NiTeO4 [P21/c, #14], start: r²SCAN / DFT (r2SCAN) / r²SCAN bandgap before the G₀W₀ correction 1.08 eV
YSc4AlN6 [P2/m] / r2SCAN meta-GGA (remark: doubtful) / m_e* 0.27 m₀